Computed values

| crystal | symmetry | theory | result |
|---|---|---|---|
| MoFe3B4 | Cc | GGA-PBEsol | volume of the unit cell 269.7 Å³; number of formula units Z 4 |
| Ga2In5P7 | Imm2 | GGA-PBEsol | unit-cell volume 666.3 Å³; number of formula units Z 2; volume per atom 23.80 Å³ |
| Mg2HgZn3O6 | P3m1 | GGA-PBEsol | volume of the conventional unit cell 150.6 Å³; number of atoms in the cell 12 |
| RhPt | R-3m | OFR2 | volume of the unit cell (hexagonal axes, 6 atoms) 86.04 Å³; volume per atom 14.34 Å³ |
| In5ON4 | P-3m1 | r²SCAN | conventional cell volume (20 atoms) 316.6 Å³; volume per atom 15.83 Å³ |
| PtGe2 | Pnnm | r²SCAN | conventional cell volume (6 atoms) 106.3 Å³; volume per atom 17.71 Å³ |
| Zn4SnSiO8 | F-43m | GGA-PBEsol | unit cell volume 595.0 Å³; number of formula units Z 4 |
| Pb2ZrGeO6 | Amm2 | GGA-PBEsol | unit cell volume (Z = 2) 269.7 Å³ |
| Ge4Sn | I-4m2 | MS2 | volume of the conventional unit cell 504.0 Å³; number of formula units Z 4 |
| D03 Fe3Si | - | r²SCAN | cell volume (Z = 4) 177.6 Å³ |
| Hf3ZrSe8 | P2/m | PBE+D3(BJ) | volume of the conventional unit cell 291.3 Å³; number of formula units Z 1 |
| MgCd2Se3 | P3m1 | GGA-PBEsol | cell volume V 329.5 Å³; number of formula units Z 2; volume per atom 27.46 Å³ |
| RbNaMgSb | P4/nmm | r²SCAN | unit cell volume (Z = 4) 573.8 Å³; volume per atom 35.86 Å³ |
| Mg4CuO5 | I4/mmm | GGA-PBE | unit cell volume (20 atoms) 195.5 Å³; volume per atom 9.775 Å³ |
| ordered Ga0.5Al0.5Sb | P-4m2 | GGA-PBE | cell volume V (4 atoms) 120.6 Å³ |
| KNaCa2I2Br4 | Amm2 | SevenNet-0 (machine-learned potential) | unit-cell volume 704.9 Å³; number of formula units Z 2 |
| KScSiSe2S2 | P21 | MACE-MPA-0 (machine-learned potential) | unit cell volume (14 atoms) 362.3 Å³; volume per atom 25.88 Å³ |
| GeSiC2 | R3m | BLYP | volume of the unit cell (hexagonal axes) 141.6 Å³; number of formula units Z 3 |
| Se | R-3m | BEEF-vdW | cell volume V (hexagonal axes) 168.9 Å³; number of atoms in the cell 6; volume per atom 28.15 Å³ |
| V2Pt3 | Immm | PET-OMAD-S (machine-learned potential) | volume of the unit cell (Z = 2) 140.3 Å³; volume per atom 14.03 Å³ |
| InSnAu4Sb2Bi4 | Pm | GGA-PBEsol | volume of the conventional unit cell (Z = 1) 318.8 Å³ |
| YPdIn | P-62m | GGA-PBEsol | volume of the conventional unit cell (Z = 3) 190.2 Å³ |
| TaTiRu2 | P4/mmm | MACE-MPA-0 (machine-learned potential) | volume of the conventional unit cell (4 atoms) 60.61 Å³; volume per atom 15.15 Å³ |
| Ga4Te3Se | P3m1 | PET-OMat-S+D3(BJ) (machine-learned potential) | volume of the unit cell 228.7 Å³; number of formula units Z 1 |